First-principles data

CdSeMoO6, two-dimensional crystal, +1% biaxial strain in its plane | CHGNet 0.3.0 (machine-learned potential) | strain energy: 0.919 meV atom⁻¹ | average in-plane stress σ2D (+ tensile, − compressive): 0.951 N/m
fluorite-type AuIn2, -2% biaxial strain in the (001) plane | PBEsol+D3(BJ) (remark: doubtful) | strain energy: 5.253 meV atom⁻¹
CdAs2 (cadmium diarsenide) (I4_122), -2.4% biaxial strain in the (001) plane | PBE+D3 | strain energy: 4.961 meV atom⁻¹ | mean biaxial stress (tension positive): -1.343 GPa
B1 lead monosulfide, +2.4% biaxial strain in the (001) plane | LDA | strain energy: 13.54 meV atom⁻¹ | mean biaxial stress (tension positive): 3.543 GPa
AlSb (aluminium antimonide), +3% uniaxial strain along [001], other dimensions held | SCAN | strain energy: 6.928 meV atom⁻¹ | longitudinal stress in uniaxial tension (+) or compression (−): 2.525 GPa
L12 TiPd3 (Pm-3m), +1.6% uniaxial strain along [001], other dimensions held | SevenNet-0 (machine-learned potential) | strain energy: 2.674 meV atom⁻¹ | longitudinal stress in uniaxial tension (+) or compression (−): 3.472 GPa
Hf3Zr2Se10 (P-3m1), -0.5% biaxial strain in the (0001) plane | PBE+D3(BJ) | strain energy: 0.514 meV atom⁻¹ | mean biaxial stress (tension positive): -0.693 GPa
Sr2ZnN2 (I4/mmm), +2.25% biaxial strain in the (001) plane | PET-MAD-S 1.6 (machine-learned potential) | strain energy: 7.900 meV atom⁻¹ | mean biaxial stress (tension positive): 2.812 GPa